First-principles data

Within r²SCAN+rVV10, face-centered cubic Pd is found to have a volume of the conventional unit cell of 59.20 Å³ and a number of atoms in the cell of 4.
Within r2SCAN, La3ThSi8 in P6/mmm is found to have a conventional cell volume of 256.3 Å³, a number of formula units Z of 1 and a volume per atom of 21.36 Å³.
Within r2SCAN, TiTaMoCo in F-43m is found to have a cell volume V of 236.5 Å³ and a number of atoms in the cell of 16.
Within r²SCAN+rVV10, AlI7MoRb in Cmc2_1, orthorhombic is found to have a volume of the conventional unit cell (Z = 4) of 1580 Å³.
Within r2SCAN, LiP9SiZn5 in Pnma, orthorhombic is found to have a unit cell volume (Z = 4) of 1172 Å³.
Hf2Os3Al2 in I4/mmm was studied in r2SCAN, where its unit cell volume (14 atoms) equals 220.1 Å³.
Ta3W5 in I-4m2, tetragonal was studied in BEEF-vdW, where its cell volume V (Z = 2) equals 269.4 Å³ and its volume per atom equals 16.84 Å³.
TiPt2In in P4/mmm was studied in PET-MAD-S 1.6 (machine-learned potential), where its cell volume (4 atoms) equals 67.61 Å³ and its volume per atom equals 16.90 Å³.
Cd2SSe in P3m1 was studied in PBE, where its unit cell volume equals 111.7 Å³ and its number of formula units Z equals 1.
Within r2SCAN, ordered MgSe0.5S0.5 in R-3m, rhombohedral is found to have a unit-cell volume (hexagonal axes, 12 atoms) of 227.0 Å³.
Within r2SCAN, Cs4CaF6 in R-3m is found to have a volume of the unit cell (hexagonal axes) of 834.6 Å³, a number of formula units Z of 3 and a volume per atom of 25.29 Å³.
C28H26Si2 in P-1, triclinic was studied in HSE06+D3, where its cell volume (56 atoms) equals 596.3 Å³ and its volume per atom equals 10.65 Å³.
CrSi2-type Ge2Ta was studied in PBEsol, where its cell volume V equals 142.6 Å³ and its number of atoms in the cell equals 9.
Within r²SCAN+U, RbLiO in Pnma is found to have a volume of the conventional unit cell (Z = 4) of 202.3 Å³.
Within TM, Cl6GeK2 in I4/m, tetragonal is found to have a volume of the conventional unit cell of 446.5 Å³ and a number of atoms in the cell of 18.
Within r2SCAN, AuNi2Zn in I-4m2, tetragonal is found to have a cell volume (Z = 2) of 102.4 Å³ and a volume per atom of 12.80 Å³.